DFT results

Mn2Fe2PdNi5 [Pmmm] by r2SCAN → unit cell volume 119.5 Å³, number of formula units Z 1
hexagonal BaBi2O6 [#193] by r2SCANh → unit cell volume 311.0 Å³, number of formula units Z 2
trigonal Mg5Ta4O15 [#165] by r2SCAN → unit cell volume 532.8 Å³, number of formula units Z 2
orthorhombic Ba3ThSe7 [#44] by r2SCAN0 → unit cell volume (22 atoms) 703.3 Å³
Al5As4Sb [I-4] by PBEsol → unit cell volume (20 atoms) 479.8 Å³
cubic MgY2Al [#225] by PBEsol → unit cell volume (Z = 4) 385.8 Å³, volume per atom 24.11 Å³
epsilon-Ag3Sn by rSCAN → unit cell volume (8 atoms) 149.8 Å³
rhombohedral Hf2CSn [#166] by optB86b-vdW → unit cell volume (hexagonal axes, 12 atoms) 208.8 Å³, volume per atom 17.40 Å³
orthorhombic MgZn2S3 [#36] by HSE06 → unit cell volume 500.6 Å³, number of atoms in the cell 24
YGe3N5 [C2] by r2SCAN → unit cell volume (Z = 4) 475.2 Å³
tetragonal CsHBr2 [#140] by WC → unit cell volume (16 atoms) 531.4 Å³
tetragonal Li2PdI6 [#139] by r2SCAN → unit cell volume (Z = 2) 655.6 Å³, volume per atom 36.42 Å³
monoclinic BaSb [#12] by r2SCAN+rVV10 → unit cell volume (8 atoms) 315.6 Å³
potassium zinc fluoride fluoroperovskite by vdW-DF-C09 → unit cell volume 66.97 Å³, number of atoms in the cell 5
double perovskite LiBa2ReO6 [Fm-3m] by PBEsol → unit cell volume 524.9 Å³, number of atoms in the cell 40
Mo3Ru3Al5 [Cm] by PET-OMat-S (machine-learned potential) → unit cell volume 328.1 Å³, number of atoms in the cell 22